ZrWMn [#74]; DFT (r2SCAN); cell volume V 202.8 Å³; number of formula units Z 4
W2Co2CS [#31]; SevenNet-0 (machine-learned potential); conventional cell volume 140.0 Å³; number of formula units Z 2
Cu7RuV8O32 [P1]; r²SCAN+U+rVV10; cell volume 509.3 Å³; number of formula units Z 1
zinc-blende BP; GFN1-xTB (tight binding); unit cell volume 95.75 Å³; number of atoms in the cell 8
GaGe [#216]; PET-OMat-S (machine-learned potential); cell volume 197.1 Å³; number of atoms in the cell 8
pyrite FeS2 [Pa-3]; RPBE; cell volume V (12 atoms) 161.5 Å³
K2Pt3SnSe6 [P-3m1]; r²SCAN+rVV10; unit cell volume (12 atoms) 315.8 Å³
PbSnSe3 [#127]; DFT (r2SCAN); volume of the conventional unit cell 277.3 Å³; number of formula units Z 2
elpasolite Cs2LiLaCl6; DFT (r2SCAN); unit cell volume (40 atoms) 1234 Å³; volume per atom 30.86 Å³
Ca2GeO4 [#62]; DFT (r2SCAN); cell volume V 404.3 Å³; number of formula units Z 4
β′-AgZn [Pm-3m]; SevenNet-0 (machine-learned potential); cell volume V 32.58 Å³; number of atoms in the cell 2
NbSi7C8 [#156]; DFT (r2SCAN); unit cell volume (16 atoms) 172.8 Å³; volume per atom 10.80 Å³